Crystal  Symmetry  Method  Result
In2NAs  R3m  r²SCAN  unit-cell volume (hexagonal axes) 515.8 Å³; number of atoms in the cell 24
NiTi₆N₄ (nickel titanium nitride)  Cmcm  r²SCAN  unit-cell volume (44 atoms) 480.5 Å³
ZrZn2  P-62m  PBEsol  unit-cell volume (9 atoms) 147.9 Å³
Ga₃B₂As₄Sb  R3m  r²SCAN  unit-cell volume (hexagonal axes, 30 atoms) 605.1 Å³; volume per atom 20.17 Å³
intermetallic MnFeAl  P4/nmm  PBEsol  unit-cell volume 68.36 Å³; number of atoms in the cell 6
ZrRuNiSi₂ (zirconium ruthenium nickel silicide)  F222  PBE  unit-cell volume (Z = 4) 294.0 Å³; volume per atom 14.70 Å³
FrK₂As (francium potassium arsenide)  Fm3̄m  r2SCAN+rVV10  unit-cell volume 569.1 Å³; number of atoms in the cell 16
WTiMo₂Te₈ (tungsten titanium molybdenum telluride)  Cm  rev-vdW-DF2  unit-cell volume (24 atoms) 613.2 Å³
BSe  R3m  r2SCAN+rVV10  unit-cell volume (hexagonal axes) 195.7 Å³; number of atoms in the cell 12
C₆H₁₄N₈NiO₂  P2₁/c  r2SCAN+rVV10  unit-cell volume 528.4 Å³; number of atoms in the cell 62
intermetallic HfZr₅Ti₄Mn₆  Amm2  PBE  unit-cell volume 536.3 Å³; number of formula units Z 2; volume per atom 16.76 Å³
intermetallic FeCoIn  P6₃/mmc  PBEsol  unit-cell volume (6 atoms) 82.68 Å³; volume per atom 13.78 Å³
K2NiH5  P4/mmm  r2SCAN+rVV10  unit-cell volume 112.2 Å³; number of formula units Z 1; volume per atom 14.02 Å³
KTi₄GeO₂Te₂  P4mm  r²SCAN  unit-cell volume (Z = 1) 202.3 Å³; volume per atom 20.23 Å³
AgCuAl₂Te₄ (silver copper aluminum telluride)  I4̄2m  SCAN  unit-cell volume (16 atoms) 455.9 Å³
La₂FeCoSn₂N₂  P4̄m2  PBEsol  unit-cell volume 141.9 Å³; number of atoms in the cell 8; volume per atom 17.74 Å³
PuB2  P6/mmm  r²SCAN  unit-cell volume 35.37 Å³; number of formula units Z 1; volume per atom 11.79 Å³
huntite-type HoFe₃B₄O₁₂  R32  PBE+U  unit-cell volume (hexagonal axes, Z = 3) 612.6 Å³
AgNCO  Pm  LDA  unit-cell volume 99.92 Å³; number of atoms in the cell 8; volume per atom 12.49 Å³
rock-salt LiBr  -  r²SCAN  unit-cell volume (Z = 4) 164.6 Å³; volume per atom 20.57 Å³
Mo₄CoNi₃Si₄ (molybdenum cobalt nickel silicide)  Pm  r²SCAN  unit-cell volume (12 atoms) 150.3 Å³
V3N  I-42m  r²SCAN  unit-cell volume 336.6 Å³; number of atoms in the cell 32
Sc3ZnGa  Cmcm  r²SCAN  unit-cell volume (20 atoms) 396.8 Å³
Ti₂GaC (titanium gallium carbide)  R3m  HSE06  unit-cell volume (hexagonal axes) 162.3 Å³; number of formula units Z 3; volume per atom 13.52 Å³
Sc3SnN2  P63/mmc  HISS  unit-cell volume (Z = 2) 177.4 Å³; volume per atom 14.78 Å³
Cu₂MoI₆ (copper molybdenum iodide)  R3̄  r2SCAN+rVV10  unit-cell volume (hexagonal axes) 872.0 Å³; number of formula units Z 3; volume per atom 32.30 Å³
Pb₂SnSeTe₂  Imm2  PBEsol  unit-cell volume (Z = 2) 371.2 Å³
Sn₂Pb₇Si (tin lead silicide)  Cm  SCAN+rVV10  unit-cell volume 731.9 Å³; number of atoms in the cell 20
intermetallic Mo₅Mn  Cmmm  r²SCAN  unit-cell volume (Z = 2) 183.0 Å³
T2-MgAl₂C₂  -  MACE-MPA-0+D3(BJ) (machine-learned potential)  unit-cell volume (Z = 1) 56.48 Å³
Sr₃Ta₂ZrO₉ (strontium tantalum zirconium oxide)  P3̄m1  PBEsol  unit-cell volume (Z = 1) 199.9 Å³
Ta2CrC3  Immm  PBEsol  unit-cell volume 124.0 Å³; number of formula units Z 2; volume per atom 10.33 Å³